Computed values

Calculations on a Pb_Ga center in GaZnCoRh in F-43m (site fraction 1/8) with AM05 yield a density of states within about 0.4 eV of the Fermi level of 0.597 states/eV per atom.

Calculations on Tl2Pd3S2 in R-3m with optB88-vdW yield a density of states within about 0.4 eV of the Fermi level of 0.542 states/eV per atom.

With PBEsol, we obtain for beta-V2N in P-31m a density of states within about 0.4 eV of the Fermi level of 0.602 states/eV per atom.

Calculations on P substituting for C (next to 3 Nb and 1 Si) in ZrNb2Si2C5 in P3m1 (1 in 20) with r²SCAN-L yield a density of states within about 0.4 eV of the Fermi level of 0.262 states/eV per atom.

Calculations on a neutral Vac_Fe center in FeTiBa2O6 in Fm-3m (simulation box of 40 atoms) with PBEsol yield a density of states within about 0.4 eV of the Fermi level of 0.270 states/eV per atom, a spin polarisation near the Fermi level of -14.88 %, a net spin moment of the cell of 7.227 μB and a largest spin moment on one atom of 2.026 μB.

With HSE06, we obtain for a neutral Nb_Ta center in NbTa6 in R-3 (simulation box of 35 atoms) a density of states within about 0.4 eV of the Fermi level of 1.105 states/eV per atom.

With rSCAN, we obtain for a neutral Ge_Ag center in Ag2CaGe2 in I4/mmm (simulation box of 25 atoms) a density of states within about 0.4 eV of the Fermi level of 0.255 states/eV per atom.

Calculations on Zr27O49 in P3m1 with PBEsol (remark: doubtful: the cell isn't fully relaxed) yield a density of states within about 0.4 eV of the Fermi level of 0.170 states/eV per atom.

With LDA (VWN), we obtain for Ni2Rh3Ti3B in P-62m a density of states within about 0.4 eV of the Fermi level of 0.536 states/eV per atom.

With optPBE-vdW, we obtain for rock-salt InAs in Fm-3m (remark: doubtful) a density of states within about 0.4 eV of the Fermi level of 0.597 states/eV per atom.

Calculations on ScFeSi in P4/nmm with AM05 yield a density of states within about 0.4 eV of the Fermi level of 0.797 states/eV per atom.

Calculations on W2N in P63/mmc with HSE06 yield a density of states within about 0.4 eV of the Fermi level of 0.404 states/eV per atom.

With r²SCAN+D3(BJ), we obtain for TiW2HfO8 in Imm2 a density of states within about 0.4 eV of the Fermi level of 0.371 states/eV per atom.

Calculations on AuCu3-type Al3Pu (+1.5% (001) biaxial strain) with HSE06 (remark: doubtful: the cells may be in different spin or electronic states, so their differences needn't come from the stated change) yield a density of states within about 0.4 eV of the Fermi level of 0.541 states/eV per atom.

With PBEsol, we obtain for NiLa in P21/m a density of states within about 0.4 eV of the Fermi level of 0.846 states/eV per atom.

With AM05, we obtain for a neutral Vac_Ru center (site 2 of 2) in AlRu2BiO6 in R3 (simulation box of 40 atoms) (remark: doubtful: the smearing may have much effect on the result) a density of states within about 0.4 eV of the Fermi level of 0.594 states/eV per atom, a spin polarisation near the Fermi level of -16.77 %, a net spin moment of the cell of 6.835 μB and a largest spin moment on one atom of 0.815 μB.